{"formula": "HoPtGe", "sg": "Pnma", "xc": "r2SCAN", "unit cell volume (Z = 4) [Å³]": 228.5}
{"formula": "Sn₃SiC₄", "sg": "P-43m, cubic", "xc": "PBEsol", "unit cell volume [Å³]": 114.6, "number of formula units Z": 1, "volume per atom [Å³]": 14.33}
{"formula": "CaY₄Si₃O₁₃", "sg": "P6₃, hexagonal", "xc": "r2SCAN", "unit cell volume [Å³]": 513.7, "number of atoms in the cell": 42, "volume per atom [Å³]": 12.23}
{"formula": "LiTlSe", "sg": "P4/nmm", "xc": "r2SCAN", "unit cell volume [Å³]": 146.6, "number of formula units Z": 2, "volume per atom [Å³]": 24.43}
{"formula": "NbV2Ir5", "sg": "Amm2", "xc": "PBEsol", "unit cell volume (Z = 2) [Å³]": 225.3}
{"formula": "Y₂SiO₅", "sg": "C2/c, monoclinic", "xc": "r2SCAN", "unit cell volume (96 atoms) [Å³]": 1364}
{"formula": "AgB₆S₃", "sg": "R-3, rhombohedral", "xc": "PBE", "unit cell volume (hexagonal axes, Z = 6) [Å³]": 717.0}
{"formula": "stishovite (SiO₂)", "sg": "P4₂/mnm, tetragonal", "xc": "BLYP", "unit cell volume [Å³]": 50.00, "number of atoms in the cell": 6, "volume per atom [Å³]": 8.333}
{"formula": "LaLiSTe", "sg": "R-3m, rhombohedral", "xc": "PBEsol", "unit cell volume (hexagonal axes, Z = 6) [Å³]": 641.2}
{"formula": "Ca₂TiSnO₆", "sg": "I4/m, tetragonal", "xc": "LDA", "unit cell volume (Z = 2) [Å³]": 229.7, "volume per atom [Å³]": 11.49}
{"formula": "FeCo₂Ni", "sg": "P4/mmm, tetragonal", "xc": "EAM (force field)", "unit cell volume (Z = 1) [Å³]": 44.81}
{"formula": "Hf₂WC₃", "sg": "I4/mmm, tetragonal", "xc": "PET-OMat-S (machine-learned potential)", "unit cell volume [Å³]": 140.9, "number of formula units Z": 2}